a-Si–Sb–Te (15 at.% Si, 9 at.% Sb and 76 at.% Te)
functional: r2SCAN+rVV10
remark: a learned potential made the glass
density: 5.12 g/cm³

orthorhombic AgAsSe [Pnma]
functional: r2SCAN+rVV10
density: 5.78 g/cm³
energy above competing phases: 48 meV/atom
cohesive energy: 3.04 eV/atom